DFT results

When Ta3Se2 (I4/mmm, #139) is calculated with r2SCAN, the signed spin polarisation of the current (majority +, minority −) is 0.0 %, the minimum plasma frequency over all directions is 1.69 eV, the largest principal plasma frequency is 5.12 eV, the ρλ product is 18.2 10⁻¹⁶ Ω m², the (ρλ)_min (best transport axis) is 12.8 10⁻¹⁶ Ω m² and the worst-axis ρλ product is 112.4 10⁻¹⁶ Ω m².
When ZrAu2Cd (Fm-3m, #225) is calculated with r2SCAN, the E_f is -0.5 eV atom⁻¹.